Calculated properties

[HSE06 with spin-orbit coupling] AgPdO2 (space group P2/m, monoclinic): Eg,dir − Eg (HSE06+SOC) = 0.55 eV, Eg(HSE06) − Eg(HSE06+SOC) = 0.00 eV